* Ca2BiF (No. 129): r2SCAN shifted to the HSE06 gap + SOC computed offset of the absorption onset above the band gap 0.59 eV, direct absorption onset at α = 10 μm⁻¹ 2.65 eV, coefficient of direct absorption for 589 nm light 5.3 per μm, ideal PCE at 0.5 μm absorber thickness (direct transitions only) 17.1 %
* PbCdZnO4 (No. 74): r2SCAN shifted to the HSE06 gap computed offset of the absorption onset above the band gap 0.81 eV, direct absorption onset at α = 10 μm⁻¹ 2.66 eV, coefficient of direct absorption for 589 nm light 2.2 per μm, ideal PCE at 0.5 μm absorber thickness (direct transitions only) 18.1 %